First-principles data

When orthorhombic Au3Cu (space group Pmmn) is calculated with rMS-RPBEl, the volume of the conventional unit cell (8 atoms) is 126.9 Å³ and the volume per atom is 15.87 Å³.
We ran r2SCAN+rVV10 on monoclinic InSiPS2 (space group P2_1/m) and found that its volume of the conventional unit cell is 232.7 Å³, its number of formula units Z is 2 and its volume per atom is 23.27 Å³.
When monoclinic GaV3O8 (space group Cm) is calculated with r2SCAN+rVV10, the volume of the conventional unit cell (Z = 2) is 267.6 Å³.
We ran PET-OMat-S (machine-learned potential) on tetragonal Cd5S3Se2 (space group I-4m2) and found that its volume of the conventional unit cell (20 atoms) is 551.9 Å³ and its volume per atom is 27.60 Å³.
We ran PET-OMAD-S (machine-learned potential) on tetragonal Mg2CuAlSe4 (space group I-42m) and found that its volume of the conventional unit cell (Z = 2) is 377.9 Å³.
When rutile NbO2 is calculated with SevenNet-l3i5 (machine-learned potential), the volume of the conventional unit cell is 73.40 Å³ and the number of formula units Z is 2.
We ran r2SCAN+rVV10 on beta-Na2S2 and found that its volume of the conventional unit cell (8 atoms) is 171.0 Å³.
We ran r2SCAN+rVV10 on orthorhombic Ra2Bi2O7 (space group Imma) and found that its volume of the conventional unit cell is 744.5 Å³ and its number of formula units Z is 4.